Simulation summary

AM05 run on WRu3 (space group Pm-3m, No. 221) finished: unit cell volume (Z = 1) = 55.32 Å³
r²SCAN run on Mg9InGa2 (space group P4/mmm) finished: unit cell volume = 248.1 Å³, number of atoms in the cell = 12
MACE-MPA-0 (machine-learned potential) run on Ga7NP6 (space group R3m, No. 160) finished: unit cell volume (hexagonal axes, Z = 3) = 821.4 Å³, volume per atom = 19.56 Å³
r²SCAN run on Gd2O2Se (space group P-3m1, No. 164) finished: unit cell volume (5 atoms) = 90.20 Å³
GGA-PBEsol run on Sr2V5O9 (space group P4/mmm, No. 123) finished: unit cell volume (Z = 1) = 169.1 Å³
SevenNet-0 (machine-learned potential) run on NbNi2 (space group Cmcm, No. 63) finished: unit cell volume (Z = 4) = 156.7 Å³
GGA-PBEsol run on cubic VN finished: unit cell volume = 67.73 Å³, number of formula units Z = 4
r²SCAN+rVV10 run on Bi4Sc4TiSn3O24 (space group Cmm2) finished: unit cell volume = 892.8 Å³, number of atoms in the cell = 72, volume per atom = 12.40 Å³